Calculated properties

At the r²SCAN level, CsAcF₄ (space group P4/mmm) shows a lowest optical phonon at the zone centre (negative if imaginary) of 63.29 cm⁻¹, a mean electronic relative permittivity of 2.268, a long-wavelength refractive index (mean over directions) of 1.506 and a birefringence (extraordinary less ordinary index) of -0.011.
At the PBEsol level, ZrTa₂Ga₄ (space group I4/mmm) shows a lowest optical phonon at the zone centre (negative if imaginary) of 71.92 cm⁻¹, a resistivity from phonons at 300 K (in the basal plane) of 36.41 μΩ cm, a resistivity from phonons at 300 K (along c) of 35.72 μΩ cm, an electron-phonon coupling constant λ of 0.200 and an electrons' mean free path at 300 K of 10.83 nm.